crystal; space group; system; theory; remark; result
cristobalite-type BAsO4; -; -; DFT (r2SCAN); -; "electron density of states mass 0.66 m_e; effective density of conduction states at 300 K 1.3e+19 per cm³; distance to the next conduction band 2.98 eV; hole mass 3.1 m_e; hole density of states mass 8.8 m_e; effective density of valence states at 300 K 6.6e+20 per cm³"
ZnS; P3m1; -; DFT (r2SCAN); signs depend on the cell's orientation; "Pockels coefficient (r33) 2.06 pm/V; Pockels coefficient (r13) -1.00 pm/V; Pockels coefficient (r51) -1.00 pm/V; Pockels coefficient (r22) 0.00 pm/V"
wurtzite GaN; P6_3mc; complex of Mg on the Ga site and Li on the Ga site; hybrid DFT (HSE06); shallow levels aren't counted; lowest stable charge -3 e
NaPuWO4(SO4); I-4; -; r2SCAN shifted to the HSE06 gap; -; "refractive index at 589 nm (across c) 1.85; refractive index at 589 nm (along c) 1.87"
2H-AlN; -; complex of Mg on the Al site and C on the N site; PBE0; -; "binding energy (positive if they attract) (C_N(+1) + Mg_Al(-1) → C_N–Mg_Al(0)) 1.00 eV; binding energy (positive if they attract) (C_N(0) + Mg_Al(-1) → C_N–Mg_Al(-1)) 0.43 eV; binding energy (positive if they attract) (C_N(-1) + Mg_Al(-1) → C_N–Mg_Al(-2)) -0.96 eV"
Ba4Ga4Al; P4_2/n; -; DFT (r2SCAN); -; "cohesive energy 2.94 eV/atom; density 4.63 g/cm³"
ordered Cd0.75Zn0.25S; P-43m; -; DFT (r2SCAN); -; static dielectric constant 9.1
C10H14CuIS2; C2/m; electrons; HSE06 + SOC; -; "Seebeck coefficient at 600 K (doping 1e+18 per cm³) -701 μV/K; Seebeck coefficient at 600 K (doping 1e+19 per cm³) -502 μV/K; Seebeck coefficient at 600 K (doping 1e+20 per cm³) -304 μV/K; Seebeck coefficient at 600 K (doping 1e+21 per cm³) -106 μV/K"
ZrTa2Ru2; Cmcm; -; DFT (r2SCAN); -; "nearest neighbours (Ta–Ru) 2.68 Å; nearest neighbours (Zr–Ru) 2.78 Å; nearest neighbours (Ta–Ta) 2.79 Å"
Ca6HfO8; Fm-3m; (210) surface, ending in O over Ca4O2 and, on the other side, ending in O over Ca2HfO2; DFT (r2SCAN); -; "mean surface energy 1.32 J/m²; filled surface states above valence top 0.79 eV; empty surface states below conduction bottom 0.87 eV; mean tensile surface stress averaged over directions 0.3 N/m"
Ba2Zn3Ga4Sn; P-4m2; -; DFT (r2SCAN); -; "colour CIELAB (L*) 80; colour CIELAB (a*) -1; colour CIELAB (b*) -2; colour CIELAB (C*) 2"
FeSi-type RuGe; -; free holes; HSE06 + SOC; -; "highest power factor over relaxation time (300 K) 16 ×10¹⁰ W/(m K² s); highest power factor over relaxation time (600 K) 38 ×10¹⁰ W/(m K² s); highest power factor over relaxation time (900 K) 54 ×10¹⁰ W/(m K² s)"